{"formula": "europium oxysulfate (Eu2O2(SO4))", "sg": "C2/c, #15", "xc": "r2SCAN", "reflectance (450 nm) [%]": 8, "reflectance (550 nm) [%]": 10, "reflectance (633 nm) [%]": 10, "reflectance (650 nm) [%]": 11}
{"formula": "ScMg2Zr2", "sg": "I4/mmm, #139", "xc": "r2SCAN", "reflectance (450 nm) [%]": 58, "reflectance (550 nm) [%]": 59, "reflectance (633 nm) [%]": 61, "reflectance (650 nm) [%]": 60}
{"formula": "AuZnGa2", "sg": "P2_1/m, #11", "xc": "r2SCAN", "reflectance (450 nm) [%]": 75, "reflectance (550 nm) [%]": 71, "reflectance (633 nm) [%]": 69, "reflectance (650 nm) [%]": 70}
{"formula": "ScZr2InB", "sg": "P4/mmm, #123", "xc": "r2SCAN", "reflectance (450 nm) [%]": 56, "reflectance (550 nm) [%]": 51, "reflectance (633 nm) [%]": 49, "reflectance (650 nm) [%]": 50}
{"formula": "Hf2W3Si4", "sg": "P2_1/c, #14", "xc": "r2SCAN", "reflectance (450 nm) [%]": 45, "reflectance (550 nm) [%]": 51, "reflectance (633 nm) [%]": 55, "reflectance (650 nm) [%]": 55}
{"formula": "WNi3Rh", "sg": "P2_1/m, #11", "xc": "r2SCAN", "reflectance (450 nm) [%]": 64, "reflectance (550 nm) [%]": 62, "reflectance (633 nm) [%]": 61, "reflectance (650 nm) [%]": 61}
{"formula": "γ-erbium(III) hydride", "xc": "r2SCAN", "reflectance (450 nm) [%]": 28, "reflectance (550 nm) [%]": 26, "reflectance (633 nm) [%]": 25, "reflectance (650 nm) [%]": 24}
{"formula": "Ni3PtTe8", "sg": "C2/m", "xc": "r2SCAN+rVV10", "reflectance (450 nm) [%]": 59, "reflectance (550 nm) [%]": 67, "reflectance (633 nm) [%]": 68, "reflectance (650 nm) [%]": 67}
{"formula": "YIr2GaSi", "sg": "P4/nmm", "xc": "r2SCAN", "reflectance (450 nm) [%]": 53, "reflectance (550 nm) [%]": 44, "reflectance (633 nm) [%]": 53, "reflectance (650 nm) [%]": 54}
{"formula": "HfNiPdZn", "sg": "I-4m2, #119", "xc": "r2SCAN", "reflectance (450 nm) [%]": 53, "reflectance (550 nm) [%]": 53, "reflectance (633 nm) [%]": 55, "reflectance (650 nm) [%]": 55}
{"formula": "La4BBr5", "sg": "C2/m, #12", "xc": "r2SCAN+rVV10", "reflectance (450 nm) [%]": 15, "reflectance (550 nm) [%]": 18, "reflectance (633 nm) [%]": 17, "reflectance (650 nm) [%]": 17}
{"formula": "Th2Zn2In", "sg": "Cmmm, #65", "xc": "r2SCAN", "reflectance (450 nm) [%]": 67, "reflectance (550 nm) [%]": 68, "reflectance (633 nm) [%]": 68, "reflectance (650 nm) [%]": 68}